[HISS] AlNaTe2 (I-42d, No. 122): theoretical band gap by HISS = 3.46 eV, theoretical excess of the least direct gap over the band gap by HISS = 0.00 eV